Simulation summary

* calcite-type ScBO3 (R-3c): B3LYP theoretical electronic band gap 6.57 eV
* Cs₃TaS₂Se₂ (#42): optB88-vdW theoretical electronic band gap 2.52 eV